Calculated properties

* monoclinic Hf<sub>2</sub>TiS<sub>6</sub> (C2/m, #12), Ti monovacancy, growth conditions giving the lowest defect formation energy: r²SCAN+rVV10 with HSE06 band edges energy of defect formation with the Fermi level at the gap centre 2.48 eV
* monoclinic Sn<sub>3</sub>O<sub>4</sub> (P2<sub>1</sub>/c, #14), O monovacancy, Wyckoff 4e, fractional coordinates (0.23, 0.68, 0.5), defect formation energy minimized over allowed chemical potentials: r²SCAN+rVV10 with HSE06 band edges (remark: further charges may be stable) energy of defect formation with the Fermi level at the gap centre 1.49 eV
* monoclinic Ca<sub>4</sub>SiN<sub>4</sub> (P2<sub>1</sub>/c, #14), Ca monovacancy, Wyckoff 4e, fractional coordinates (0.35, 0.65, 0.23), defect formation energy minimized over allowed chemical potentials: r²SCAN with HSE06 band edges energy of defect formation with the Fermi level at the gap centre 3.28 eV
* rhombohedral Sn<sub>3</sub>TeSe<sub>8</sub> (R-3m, #166), Se monovacancy, Wyckoff position 18h (0.16, 0.84, 0.08), at the chemical potential limit most favourable to the defect: r²SCAN+rVV10 with HSE06 band edges (remark: further charges may be stable) energy of defect formation with the Fermi level at the gap centre 0.98 eV